DFT results

At the DFT (r2SCAN) level, the ZrMnSi (112) surface in Pnma shows a specific surface energy of 2.00 J/m2.

At the HSEsol level, the TiNb7 (100) surface in I4/mmm (slab thickness = 4.6 Å) (remark: doubtful: it includes the strain energy of another functional's geometry) shows a specific surface energy of 2.36 J/m2.

At the r²SCAN+rVV10 level, the BiSbTeSe2 (0001) surface in R3m shows a specific surface energy of 0.17 J/m2.

At the r²SCAN+rVV10 level, the (011) surface of VO2F in Pcca shows a specific surface energy of 0.26 J/m2.

At the DFT (r2SCAN) level, the Y15MoO18(O2)7 (20-1) surface in Cm shows a specific surface energy of 0.82 J/m2.

According to DFT (r2SCAN), the Y2AuAl6Si4 (0001) surface in R-3m (terminated by Al over Si) has a specific surface energy of 0.95 J/m2.

At the r²SCAN+rVV10 level, the MgZn2As2 (01-11) surface in P-3m1 shows a specific surface energy of 0.81 J/m2.

At the DFT (r2SCAN) level, the Li3Al2 (01-12) surface in R-3m (terminated by a half layer of Li over Li and Al) shows a specific surface energy of 0.87 J/m2.

According to DFT (r2SCAN), the Sc4RhPt2Zn (01-12) surface in R-3m (terminated by a half layer of Pt over 2 Sc) has a specific surface energy of 1.52 J/m2.

At the DFT (r2SCAN) level, the B20 manganese monogermanide (210) surface shows a specific surface energy of 1.04 J/m2.

According to DFT (r2SCAN), the (107) surface of Gd2Zn in I4/mmm has a specific surface energy of 1.03 J/m2.

As measured, Au (fcc, Fm-3m) has a mean surface energy of 1.4 J/m². According to DFT (r2SCAN), the (211) surface of Au in Im-3m (ending in half a plane of Au over Au) has a specific surface energy of 0.93 J/m2.

At the DFT (r2SCAN) level, the Fe8In2Si (20-1) surface in C2/m shows a specific surface energy of 1.56 J/m2.

At the r²SCAN+rVV10 level, the KSb2Se4 (011) surface in P-1 shows a specific surface energy of 0.26 J/m2.

At the DFT (r2SCAN) level, the WRe3 (001) surface in P4_2/mmc shows a specific surface energy of 3.15 J/m2.

According to DFT (r2SCAN), the Tm2Fe17C3 (02-21) surface in R-3m has a specific surface energy of 2.33 J/m2.

At the DFT (r2SCAN) level, the (110) surface of Co4Pt5Ni in P4/mmm (3.8 Å film) shows a specific surface energy of 2.18 J/m2.

According to r²SCAN+U, the (10-1) surface of SrMgCo2F8 in P2/m (ending in F over F and 2 F) has a specific surface energy of 0.40 J/m2.

According to r²SCAN+rVV10, the ZnSiBi2 (103) surface in I-42d has a specific surface energy of 0.64 J/m2.

At the MACE-MPA-0 (machine-learned potential) level, the Ti3In (100) surface in I4/mmm (slab thickness = 6.0 Å) shows a specific surface energy of 1.62 J/m2.

At the DFT (r2SCAN) level, the (210) surface of Ba2IrTaO6 in Fm-3m shows a specific surface energy of 1.49 J/m2.

At the DFT (r2SCAN) level, the (11-20) surface of Hf6CoGeSb in P-6 (no spin) shows a specific surface energy of 1.80 J/m2.

According to r²SCAN+rVV10, the (001) surface of inverse spinel Zn2SnO4 in Imma has a specific surface energy of 1.60 J/m2.

At the DFT (r2SCAN) level, the Sc4ZrP5 (10-10) surface in P6_3/mmc shows a specific surface energy of 2.02 J/m2.

According to DFT (r2SCAN), the CdTeO2F2 (110) surface in I4_1md (remark: perhaps lowered by a distortion) has a specific surface energy of 0.38 J/m2.

At the DFT (r2SCAN) level, the Sr2Ta4H13 (311) surface in F-43m (remark: perhaps lowered by a distortion) shows a specific surface energy of 1.08 J/m2.

At the DFT (r2SCAN) level, the (40-1) surface of Mn3Pd7 in C2/m shows a specific surface energy of 1.77 J/m2.

At the DFT (r2SCAN) level, the CaGaN (001) surface in P4/nmm (terminated by Ca over N) shows a specific surface energy of 0.91 J/m2.

At the DFT (r2SCAN) level, the (010) surface of CuAlTeSe in Cc (ending in AlTeSe over Cu) shows a specific surface energy of 0.42 J/m2.

According to r²SCAN+rVV10, the PbTe3 (111) surface in P4/mmm (terminated by a half layer of PbTe over 2 Te) has a specific surface energy of 0.38 J/m2.

At the DFT (r2SCAN) level, the A15 Mo3Sn (210) surface shows a specific surface energy of 2.35 J/m2.

According to hybrid DFT (HSE06), the (010) surface of Mg8Au3Bi2 in Cmmm (7.3 Å film) (remark: doubtful: it includes the strain energy of another functional's geometry) has a specific surface energy of 0.61 J/m2.